First-principles data

Q: What does DFT (r2SCAN) give for Ag2BiF5 in Pnma?
A: The 2p-projected electron count per F site in the occupied bands is 5.7 and the barycentre of the filled part of the F 2p band referenced to the valence band edge Ev is -3.76 eV.